At the r²SCAN level, Ca$_2$Al(SO$_4$)$_2$ClF$_2$·4H$_2$O (I4/m, tetragonal) shows a strongest infrared line of 3476 cm-1, a strongest infrared line's intensity of 7840 km/mol, a total infrared intensity of 22421 km/mol and a highest polar longitudinal frequency of 3551 cm-1. According to r2SCAN+D4, layered perovskite RuSr$_2$O$_4$ (I4/mmm, tetragonal) has a bulk modulus of 149 GPa. At the r2SCAN+U+rVV10 level, CrS$_2$O$_8$Cl (C2/m, monoclinic) shows a states at the Fermi level of 0.36 per eV per atom. According to r²SCAN, Cu3NbTeSe3 (R3m) (at 600 K) has a median free path (heat carriers) of 35 nm, a median speed (heat carriers) of 1.9 km/s and a median lifetime (heat carriers) of 15 ps. At the r2SCAN+rVV10 level, AuBaSe$_2$ (P4mm, tetragonal) shows a unscreened plasma energy of free electrons of 4.37 eV, a least unscreened plasma energy over polarisations of 0.27 eV, a lowest plasmon of 10.91 eV, an interband onset of 0.53 eV, a sunlight absorbed by an opaque piece of 59 % and a daylight through a 10 nm film of 57 %. At the r2SCAN+rVV10 level, Zn$_2$HgMgSe$_4$ (I$\bar{4}$2m, tetragonal) (calculated at 300 K) shows a median free path (heat carriers) of 20 nm, a median speed (heat carriers) of 1.6 km/s and a median lifetime (heat carriers) of 13 ps. At the GGA-PBEsol level, the (11$\bar{2}$0) surface plane of RhMgRbCl$_6$ (P312, trigonal) (9.4 Å thick) shows a surface ionization energy of 6.50 eV. According to r²SCAN, Ti$_{13}$Sc$_{10}$N$_{27}$ (C2/m, monoclinic) has a shear modulus of 148 GPa and a Young's modulus of 357 GPa. At the the study of adsorption in HSE06+D4 (starting from r2SCAN's structures) level, the (1 3 1) surface plane of Zr$_2$Hf (Cmcm, orthorhombic) shows an adsorption energy of H by HSE06+D4 of -1.31 eV. According to r2SCAN+rVV10, La$_{0.48}$Hf$_{0.44}$Zr$_{0.08}$O$_{1.76}$ glass (remark: a learned potential made the glass; this method failed its lab check; its conductivities tend to be low) has a Allen-Feldman thermal conductivity at 300 K of 0.765 W/(m K) and a thermal diffusivity at 300 K of 0.334 mm²/s. At the r2SCAN+rVV10 level, CdMgRb$_2$Cl$_6$ (R$\bar{3}$m, rhombohedral) shows an electron density of states mass of 0.53 m_e, an effective density of conduction states at 300 K of 9.7e+18 per cm³, a distance to the next conduction band of 0.75 eV, a hole mass of 2.9 m_e, a hole density of states mass of 6.4 m_e and an effective density of valence states at 300 K of 4e+20 per cm³. At the r2SCAN+rVV10 level, SiTeS4 (P21/c) shows a calculated least direct gap of 1.84 eV. According to r2SCAN with spin–orbit coupling, Mn3RuS6 (R-3) has an orbital moments (spins along c, Ru) of -0.004 μB, an orbital moments (spins along c, S) of 0.002 μB, an orbital moments (spins along a, Ru) of 0.015 μB and an orbital moments (spins along a, S) of 0.002 μB. At the r²SCAN level, TiZr$_3$N$_4$ (R$\bar{3}$m, rhombohedral) shows a spread of the superconducting gap over the Fermi surface in r2SCAN of 34 %, a coherence length without defects in r2SCAN of 43 nm, a London penetration depth without defects in r2SCAN of 38 nm, a product of λ and the phonons' mean square energy in r2SCAN of 1166 meV² and a logarithmic mean energy of the phonons that couple in r2SCAN of 29.1 meV. According to r²SCAN, InMg$_2$Si (P2$_1$/m, monoclinic) has an elastic constant (C44) of 28.8 GPa, an elastic constant (C55) of 25.6 GPa, an elastic constant (C66) of 21.1 GPa, an elastic constant (C15) of -2.4 GPa, an elastic constant (C25) of 2.9 GPa and an elastic constant (C35) of -0.6 GPa. According to r²SCAN, the (0 0 1) surface plane of cotunnite-type ZrO$_2$ has a surface ionization energy of 7.32 eV. According to r2SCAN+rVV10, Tm(10$\bar{1}$1)/SnO$_2$(110) (remark: this method failed a lab check: work of separation) has a work of separation of 7.35 J/m². At the r²SCAN level, a neutral Cu vacancy in YCu2Si2 (I4/mmm) (Cu-rich) shows a unrelaxed formation energy of 1.39 eV and a change of net moment of 0.0 μB. At the r²SCAN level, CuK$_2$F$_5$ (P4/mmm, tetragonal) shows a net magnetic moment of 0.00 μB/atom. According to r2SCAN+rVV10, Sn$_3$Tl$_2$S$_6$ (C2/m, monoclinic) has a nearest neighbours (Sn–S) of 2.58 Å and a nearest neighbours (Tl–S) of 3.13 Å. According to HSE, a titanium-for-indium substitution in GaInZnO$_4$ (R3m, rhombohedral) (remark: further charges may be stable) has a transition level above valence band (+1/0) of 3.00 eV and a transition level below conduction band (+1/0) of 0.03 eV. At the vdW-DF3-opt2 level, Pd$_2$La$_2$GeAs (P$\bar{6}$m2, hexagonal) shows a density of states within about 0.2 eV of the Fermi level of 0.565 states/eV per atom. According to r²SCAN, CoMg$_3$Y$_4$ (P4/mmm, tetragonal) has a calculated band gap of 0.00 eV. According to r2SCAN+rVV10 with HSE06 band edges, a magnesium-for-gallium substitution in GaInAg$_2$Se$_4$ (I$\bar{4}$, tetragonal) (under the most favorable growth conditions for the defect) has a formation energy with Fermi level in mid gap of 0.49 eV.